[r2SCAN+U] SrCa7Mn6Ti2O22 (P1, no. 1): Bader volume averaged over Sr sites = 15.5 Å^3, Bader volume averaged over Ca sites = 11.6 Å^3, Bader volume averaged over Mn sites = 8.3 Å^3, Bader volume averaged over Ti sites = 7.3 Å^3, Bader volume averaged over O sites = 12.6 Å^3
[r2SCAN+rVV10] fcc Ag (111) grown on A-type Nd2O3 (0001): shortest nearest-neighbour distance across the interface = 2.58 Å, interfacial dipole energy = 0.928 eV
[GGA-PBEsol] LaPtGe2 (Cmcm, no. 63), +3.6% uniaxial strain along [010]: cell volume per atom = 21 Å³ per atom
[r²SCAN] La2Cu2Ag3 (C2/m, no. 12): La 5d electron count per atom (filled states) = 2.4, occupied La 5d band centre relative to EF = -2.21 eV, La 4f electron count per atom (filled states) = 0.2, occupied La 4f band centre relative to EF = -2.09 eV, Cu 3d electron count per atom (filled states) = 9.7, occupied Cu 3d band centre relative to EF = -3.21 eV
[BEEF-vdW] GaBiTe2 (P-1, no. 2): density of states within about 0.4 eV of the Fermi energy = 0.343 states/eV per atom
[r²SCAN] ScTa2Fe3 (P4/mmm, no. 123): bulk modulus B = 160 GPa
[HSE06+D3(BJ)] HfSeTe (P-3m1, no. 164): lowest optical-branch frequency at the BZ center (negative for an imaginary mode) = 27.87 cm-1
[r2SCAN+U shifted to the HSE06 gap] Ba2CmWO6 (C2/m, no. 12): refractive index n (λ → ∞) = 2.25, ε_inf = 5.08, n(589 nm) = 2.41, long-wavelength Δn = 0.049, Δn(589 nm) = 0.099, energy at which direct absorption first reaches 1 per micrometre = 2.31 eV
[r²SCAN] amorphous Hf63La32Ta5 oxide (remark: a learned potential made the glass): static k value = 20.304
[r²SCAN] YFe2Ga (Pmma, no. 51): site-projected magnetic moment of Y = -0.18 μ_B, site-projected magnetic moment of Ga = -0.07 μ_B
[r²SCAN] CaIn6Ga2 (C2/m, no. 12): stiffness coefficient c46 = 3.2 GPa
[r2SCAN+U] ZnCr2PaO8 (F222, no. 22): energy above the ground-state hull = 181 meV per atom, ρ_calc = 5.87 g/cm^3, formation energy per atom including spin-orbit coupling = -2.339 eV per atom